Computed values

| Crystal | Symmetry | System | Theory | Wavenumber below which modes carry 50% of the heat in a polycrystal with 100 nm grains [cm-1] | Wavenumber below which modes carry 90% of the heat in a polycrystal with 100 nm grains [cm-1] |
|---|---|---|---|---|---|
| Cs2MnF5 | P4/mmm | at 300 K | r²SCAN+U | 56 | 301 |
| α-sodium trioxovanadate(V) | - | at 300 K | r²SCAN | 116 | 796 |
| ullmannite-type IrBiSe | - | at 600 K | r²SCAN | 55 | 92 |
| Nb3SeBr7 | P3m1 | at 300 K | r²SCAN+rVV10 | 44 | 90 |
| MnGeO3 (manganese metagermanate) | C2/c | at 600 K | r²SCAN+U | 75 | 235 |
| Ni2Co(PO4)2 | P21 | at 600 K | r²SCAN+U | 76 | 176 |
| YbIn2Se4 | Cccm | at 300 K | r²SCAN+rVV10 | 33 | 140 |
| Ca2YbRuO6 | P21/c | at 300 K | r²SCAN | 73 | 207 |